First-principles data

Cu2(OH)3Cl [C2/m] by r²SCAN+U => calculated band gap 1.52 eV
novgorodovaite (Ca2(C2O4)Cl2·2H2O) by r2SCAN meta-GGA => field gradient Vzz (Ca) 1.33 ×10²¹ V/m², field gradient's asymmetry (Ca) 0.75, quadrupole coupling size (Ca) 1.31 MHz, highest NQR line (Ca) 0.264 MHz, field gradient Vzz (H) 3.54 ×10²¹ V/m², field gradient's asymmetry (H) 0.11
K3PdH5 [P4/mbm, no. 127], barium replacing potassium (Ba_K) (10-fold site), 1 of 12 replaced by r²SCAN+D3(BJ)-ATM => substitution energy -0.16 eV
Sc4TeSe2 [Cmcm] by r2SCAN meta-GGA => permittivity at 633 nm (ε1) -3.8, permittivity at 633 nm (ε2) 13
purple plague (AuAl2), (3 1 1) slab, slab thickness = 5.4 Å by DFT (PBEsol) => work function 4.45 eV
anti-Ruddlesden-Popper Ca4Sb2O, tellurium replacing antimony (Te_Sb) by HSE06 hybrid DFT => transition level above valence band (+1/0) 1.54 eV, transition level below conduction band (+1/0) 0.00 eV
BaMg2PtZn [I4mm, no. 107] by r2SCAN meta-GGA => states at the Fermi level 0.50 per eV per atom
Ca4Bi6O13 [Amm2, no. 38], under an applied pressure of 5 GPa by r2SCAN meta-GGA => lowest optical phonon at the zone centre (negative if imaginary) 53.88 cm⁻¹